Calculated properties

Cd₂SnAs₄ [Pnma] by r2SCAN+rVV10 → calculated direct band gap 0.50 eV, calculated E_g^SOC 0.44 eV
Ca₂BiVO₆ [Cmc2₁], Pb_Bi, in the growth that favours it most by r2SCAN with HSE06 band edges → charge-state 0 formation energy (E_F at the VB maximum) 0.54 eV, charge-state -1 formation energy (E_F at the VB maximum) 2.04 eV
CaBeB2O5 [P21/c], holes by r2SCAN+SOC (remark: The holes are so heavy that they may hop rather than move in bands, which the calculation assumes) → S (600 K, doping 1e+18 cm⁻³) 820 μV/K, S (600 K, doping 1e+19 cm⁻³) 621 μV/K, S (600 K, doping 1e+20 cm⁻³) 423 μV/K, S (600 K, doping 1e+21 cm⁻³) 226 μV/K
Cu3Au-type MnPt₃, -1% biaxial strain in the (111) plane by OFR2 → DOS near E_F (about ±0.2 eV) 0.754 states/eV per atom, mean magnitude of the group velocity on the Fermi surface 4.334 10⁵ m/s, near-E_F spin polarization 22.46 %, maximum spin magnetic moment on a single atom 3.843 μ_B, strain energy per atom 4.266 meV per atom, average in-plane normal stress (+ tensile, − compressive) -4.558 GPa; vs observed: unstrained MnPt3 (Cu3Au type, Pm-3m): ordered moment = 3.64 μB (for Mn, ordered state)
HfNbCAs [P3̄m1] by DFT-r2SCAN (remark: metallic, and in good metals electrons carry most of the heat) → ratio of bulk modulus to shear modulus 1.50, compressional wave velocity 6.16 km s⁻¹, shear sound velocity 3.66 km s⁻¹, average elastic wave velocity v_m 4.06 km s⁻¹, Debye temperature θ_D 490 K, minimum lattice thermal conductivity 1.2 W/(m·K)
FeTa2S6 [C2/m], sheet, 2 layers by DFT-HSE06 (remark: doubtful) → surface electron affinity χ 5.62 eV
CuTe₂Cl [P2₁/c] by r2SCAN+rVV10 → effective electron mass at 4° to the ab-plane normal 0.47 m0, b-axis electron effective mass 0.69 m0, electron effective mass m_e* at 4° from a 1.7 m0
MgPb₂SSe₂ [Cmc2₁] by DFT-PBEsol → V/N 26.4 Å^3/atom
RhPSe [P213] by DFT-HSE06 → calculated band gap 1.85 eV
Na₂Pd(NO₃)₄ (100) surface [P2₁/c], top layer O, then O and N by DFT-r2SCAN → average surface stress (f_xx + f_yy)/2 (positive in tension) 0.2 N/m
AuCu3-type YIn₃ (211) surface by DFT-r2SCAN → surface energy σ 0.83 J m⁻²
BaMgNiF6 [P-31c] by r2SCAN+U → V_zz(F) 4.41 ×10²¹ V/m², F quadrupolar asymmetry parameter η_Q 0.75
Sc₃RuC₄ (100) surface [Immm] by DFT-r2SCAN → surface energy σ 2.26 J m⁻²
Sn₆As₂Te₃S [C2/m] by r2SCAN+rVV10 → V/N 27.3 Å^3/atom
ZnSe [P6₃mc] by DFT-r2SCAN → m_e* (DOS) 0.13 m0, effective density of states in the conduction band at room temperature 1.2e+18 per cm³, energy separation to the next conduction band 0.35 eV, hole effective mass 1.1 m0, effective hole mass for density of states calculations 1.7 m0, effective density of states at the valence band edge at room temperature 5.6e+19 per cm³; vs observed: ZnSe (phase not stated): hole mass = 0.6 m_e (300 K, zincblende and wurtzite not distinguished)
BaPuCl₄ [C2/c] by r2SCAN+rVV10 → effective electron mass in the c direction 0.81 m0
Co₆Al₅Ge [Cmmm] by DFT-r2SCAN (remark: doubtful: it includes the strain energy of another functional's geometry) → heat of formation -0.49 eV atom⁻¹
MgZrCo₂ [P4/mmm] by DFT-r2SCAN → (ρλ)_max (worst transport axis) 36.2 ×10⁻¹⁶ Ω m²
HfMoSb₄ [Cm] by DFT-r2SCAN → reflectance at a wavelength of 450 nm 51 %, reflectance at a wavelength of 550 nm 51 %, reflectance at a wavelength of 633 nm 53 %, reflectance at a wavelength of 650 nm 53 %
CsMg4P2As [P4/mmm] by SG4 → min. optical phonon freq. at Γ (imag. as negative) 37.76 1/cm
CuScSe₂ [P3m1] by DFT-HSE06 → calculated direct band gap 2.25 eV, calculated E_g^SOC 1.50 eV
MoPt3Zn2 [P4/mmm] by DFT-r2SCAN → imaginary part of the dielectric constant due to interband transitions at 0.5 eV 45, imaginary part of the dielectric constant due to interband transitions at 0.75 eV 34, imaginary part of the dielectric constant due to interband transitions at 1 eV 39, imaginary part of the dielectric constant due to interband transitions at 1.25 eV 39, imaginary part of the dielectric constant due to interband transitions at 1.5 eV 29, imaginary part of the dielectric constant due to interband transitions at 2 eV 27
β-Li₃AsO₄ by DFT-r2SCAN (remark: signs depend on the cell's orientation) → SHG coefficient d32 0.20 pm/V, SHG coefficient d33 0.19 pm/V, SHG coefficient d31 -0.04 pm/V
V₂FePt₅ [Cmmm] by DFT-PBEsol (remark: doubtful) → heat of formation -0.46 eV atom⁻¹